DFT results

SrYF5 (P4/mmm) by DFT-r2SCAN -> in-plane (ab) hole effective mass 18 m₀, effective hole mass along the crystallographic c axis 4.2 m₀
B2 MoTa, (211) facet by DFT-r2SCAN -> surface formation energy 3.2 J m-2